Computed values

Crystal  Space group  Method  Remark  Result
alpha-quartz SiO2  P3221  DFT-PBE  -  volume of the conventional unit cell (9 atoms) 120.6 Å³; volume per atom 13.40 Å³
ordered TiTaSi1.5Ge0.5  Pmm2  DFT-PBE  -  volume of the conventional unit cell (8 atoms) 124.9 Å³; volume per atom 15.61 Å³
B2 cobalt aluminide  Pm-3m  DFT-PBE  -  volume of the conventional unit cell (2 atoms) 23.29 Å³
Ga2RhV  P4/mmm  DFT-r2SCAN  -  volume of the conventional unit cell 224.0 Å³; number of atoms in the cell 16; volume per atom 14.00 Å³
VMo2ZrSi4  Pmm2  DFT-r2SCAN  -  volume of the conventional unit cell (8 atoms) 120.3 Å³; volume per atom 15.03 Å³
Ti2GeO6  C2  DFT-HSE06  -  volume of the conventional unit cell (18 atoms) 394.2 Å³
Mo2SnS3Se3  P3m1  r2SCAN+D3(BJ)  -  volume of the conventional unit cell (9 atoms) 186.3 Å³
MoMg3  P4/nmm  DFT-r2SCAN  -  volume of the conventional unit cell 994.6 Å³; number of atoms in the cell 48; volume per atom 20.72 Å³
Ga4PAsSb2  Pm  DFT-PBEsol  -  volume of the conventional unit cell 199.7 Å³; number of formula units Z 1; volume per atom 24.96 Å³
GaAlAsBi  Pmm2  DFT-PBE  -  volume of the conventional unit cell 113.0 Å³; number of formula units Z 1
AlCuRhNi  F-43m  DFT-PBE  -  volume of the conventional unit cell 203.1 Å³; number of formula units Z 4; volume per atom 12.69 Å³
MnTlCsO2  C2/m  PBE+U  -  volume of the conventional unit cell (Z = 4) 483.8 Å³; volume per atom 24.19 Å³
Ir3La7  P6_3mc  DFT-r2SCAN  -  volume of the conventional unit cell 591.2 Å³; number of atoms in the cell 20; volume per atom 29.56 Å³
VGaC2  P6_3mc  DFT-PBE  -  volume of the conventional unit cell 97.48 Å³; number of atoms in the cell 8
ordered Ta0.25Nb0.75N  Pmm2  CHGNet 0.3.0+D3(BJ) (machine-learned potential)  -  volume of the conventional unit cell 86.56 Å³; number of atoms in the cell 8
V2B3  Cmcm  SOGGA  -  volume of the conventional unit cell 162.0 Å³; number of atoms in the cell 20
ordered K1.5Na0.5N2Br  Cm  DFT-HSE06  -  volume of the conventional unit cell (20 atoms) 494.4 Å³
Y3Pd2Al7  R-3m  DFT-r2SCAN  -  volume of the conventional unit cell (hexagonal axes) 676.3 Å³; number of formula units Z 3; volume per atom 18.79 Å³
MoW2Ta  C2/m  SevenNet-l3i5 (machine-learned potential)  -  volume of the conventional unit cell 131.6 Å³; number of formula units Z 2; volume per atom 16.45 Å³
Ni2FeMn  C2/m  MEAM (force field)  not the ground state  volume of the conventional unit cell (Z = 2) 92.48 Å³; volume per atom 11.56 Å³
CuGeAs2  I-42d  optPBE-vdW  -  volume of the conventional unit cell (16 atoms) 360.7 Å³
TiScGdB6  P6mm  DFT-r2SCAN  -  volume of the conventional unit cell (Z = 1) 91.98 Å³; volume per atom 10.22 Å³
GaSe2  P2_1/c  r2SCAN+rVV10  -  volume of the conventional unit cell (24 atoms) 658.3 Å³
orthorhombic barium iodide  -  BLYP  -  volume of the conventional unit cell (12 atoms) 595.0 Å³; volume per atom 49.58 Å³